Computed values

Experiment gives Mg(OH)2 (P-3m1) a refractive index of 1.57, an electronic permittivity of 2.5 (brucite, single crystal, along c, square of measured refractive index) and a size of the birefringence of 0.021 (brucite, single crystal, at 589 nm, maximum birefringence). brucite Mg(OH)2 [P-3m1] was studied in r²SCAN+rVV10 shifted to the HSE06 gap, where its n∞ equals 1.56, its ε∞ equals 2.43, its refractive index n (λ = 589 nm) equals 1.57, its double refraction at long wavelengths equals 0.036, its Δn(589 nm) equals 0.033 and its Abbe number (νd) equals 73.
KCaBr2Cl [Cmcm] was studied in r²SCAN+rVV10 shifted to the HSE06 gap, where its n∞ equals 1.71, its ε∞ equals 2.94, its refractive index n (λ = 589 nm) equals 1.74, its double refraction at long wavelengths equals 0.027, its Δn(589 nm) equals 0.030 and its Abbe number (νd) equals 40.
Within r²SCAN shifted to the HSE06 gap, Sr2YNbO6 [Pn-3] is found to have a n∞ of 2.00, an ε∞ of 4.01, a refractive index n (λ = 589 nm) of 2.05, an Abbe number (νd) of 31, a photon energy at which the direct absorption coefficient reaches 1 μm⁻¹ of 5.00 eV and a computed absorption onset relative to the band gap of 0.24 eV.
ScSiTe3 [P-31m] was studied in r²SCAN+rVV10 shifted to the HSE06 gap, where its n∞ equals 3.03, its ε∞ equals 9.16, its refractive index n (λ = 589 nm) equals 3.73, its double refraction at long wavelengths equals 0.383, its Δn(589 nm) equals 0.726 and its photon energy at which the direct absorption coefficient reaches 1 μm⁻¹ equals 1.80 eV.
PuClF2 [Cmcm] was studied in r²SCAN shifted to the HSE06 gap, where its n∞ equals 1.76, its ε∞ equals 3.09, its refractive index n (λ = 589 nm) equals 1.79, its double refraction at long wavelengths equals 0.147, its Δn(589 nm) equals 0.176 and its Abbe number (νd) equals 28.
Within r²SCAN+rVV10 shifted to the HSE06 gap, Rb2Pb2Se2S [C2/m] is found to have a n∞ of 2.49, an ε∞ of 6.22, a refractive index n (λ = 589 nm) of 3.00, a double refraction at long wavelengths of 0.458, a Δn(589 nm) of 1.103 and a photon energy at which the direct absorption coefficient reaches 1 μm⁻¹ of 1.99 eV.
Within r²SCAN shifted to the HSE06 gap, KClF4 [I4/mcm] is found to have a n∞ of 1.61, an ε∞ of 2.60, a refractive index n (λ = 589 nm) of 1.64, a double refraction at long wavelengths of 0.181, a Δn(589 nm) of 0.195 and an Abbe number (νd) of 33.
Within r²SCAN shifted to the HSE06 gap, Sr3CaPtO6 [R-3c] is found to have a n∞ of 2.02, an ε∞ of 4.08, a refractive index n (λ = 589 nm) of 2.07, a double refraction at long wavelengths of 0.052, a Δn(589 nm) of 0.058 and an Abbe number (νd) of 29.
Within r²SCAN shifted to the HSE06 gap, Cm2H4Se [R-3m] is found to have a n∞ of 2.74, an ε∞ of 7.52, a refractive index n (λ = 589 nm) of 3.14, a double refraction at long wavelengths of 0.097, a Δn(589 nm) of 0.361 and a photon energy at which the direct absorption coefficient reaches 1 μm⁻¹ of 2.24 eV.
Within r²SCAN+rVV10 shifted to the HSE06 gap, Rb2K2CdSb2 [R-3m] is found to have a n∞ of 2.37, an ε∞ of 5.60, a refractive index n (λ = 589 nm) of 3.08, a double refraction at long wavelengths of 0.640, a Δn(589 nm) of 1.434 and a photon energy at which the direct absorption coefficient reaches 1 μm⁻¹ of 1.91 eV.